Calculated properties

Crystal  Symmetry  Functional  Bulk over shear modulus  Longitudinal sound speed [km/s]  Transverse sound speed [km/s]  Mean sound speed [km/s]  Debye temperature [K]  Minimum lattice thermal conductivity [W/(m K)]
Ba<sub>2</sub>La<sub>2</sub>O<sub>13</sub>Si<sub>4</sub>  P-1  r²SCAN  2.32  5.48  2.87  3.21  395  1.1